formula  space group  functional  result  expt.
Cs4OCl2  C2/m  r2SCAN+rVV10  electron effective mass along the b axis 0.41 m₀; me* at 15° from [10−1] 0.42 m₀; me* at 8° from [101] 0.53 m₀  -
PbZnMnF6  P-31c  r2SCAN+U  effective mass of electrons in the (001) plane 0.62 m₀; electron m* (∥ c) 0.65 m₀  -
NiPtF6  R-3  r2SCAN+U  effective mass of electrons in the (001) plane 5.6 m₀; electron m* (∥ c) 3.4 m₀  -
C2H6TeSBr4  P-1  r2SCAN+rVV10  me* at 25° from [1−10] 0.31 m₀; conduction-band effective mass at 14° from the c axis 1.0 m₀; me* at 14° from [110] 4.0 m₀  -
Zn2NiTa2O8  C2/c  r2SCAN+U  electron m* (∥ c) 1.9 m₀; electron effective mass along the b axis 3.4 m₀; electron effective mass along a 12 m₀  -
SiO2 (silicon(IV) oxide)  Pmma  r2SCAN  electron effective mass along a 0.60 m₀; electron effective mass along the b axis 0.61 m₀; electron m* (∥ c) 0.65 m₀  SiO2 (amorphous): electron mass 0.5 m_e (film, tunnelling effective mass, thermally grown thin oxide, Fowler-Nordheim tunnelling)
Rb3RhF6  C2/m  r2SCAN  electron effective mass along a direction 22° from the reciprocal axis c* 5.3 m₀; electron effective mass along the b axis 6.1 m₀; electron effective mass along [10−1] 6.4 m₀  -
Y2SeS2  Immm  r2SCAN+rVV10  electron effective mass along a 0.25 m₀; electron m* (∥ c) 0.60 m₀; electron effective mass along the b axis 1.5 m₀  -